{"compound": "Sr₄S₃O", "space_group": "C2/m, #12", "method": "DFT-PBEsol", "orientationally averaged effective hole mass (harmonic average) [mₑ]": 0.494, "GH [GPa]": 25.83, "Young's modulus (Voigt–Reuss–Hill average) [GPa]": 66.97, "Poisson's ratio (Hill)": 0.297, "longitudinal wave speed cL in a polycrystal [km/s]": 4.722}
{"compound": "La₄SnPbO₁₀", "space_group": "P2/m, #10", "system": "+1.5% [010] uniaxial strain", "method": "DFT-PBEsol", "orientationally averaged effective hole mass (harmonic average) [mₑ]": 1.797, "energy relative to the unstrained structure [meV/atom]": 2.081, "uniaxial tensile stress (negative in compression) [GPa]": 3.251}
{"compound": "HgZn₃S₂Se₂", "space_group": "Pmm2, #25", "method": "DFT (LDA)", "orientationally averaged effective hole mass (harmonic average) [mₑ]": 0.190, "GH [GPa]": 27.18, "Young's modulus (Voigt–Reuss–Hill average) [GPa]": 72.61, "Poisson's ratio (Hill)": 0.336, "longitudinal wave speed cL in a polycrystal [km/s]": 4.302}
{"compound": "Al2SeSCl2", "space_group": "Pm", "system": "+2.4% uniaxial strain along [010], other dimensions held", "method": "r2SCAN+D3(BJ)", "orientationally averaged effective hole mass (harmonic average) [mₑ]": 1.534, "optical transition energy (median) [eV]": 8.047, "energy relative to the unstrained structure [meV/atom]": 3.433, "uniaxial tensile stress (negative in compression) [GPa]": 1.964}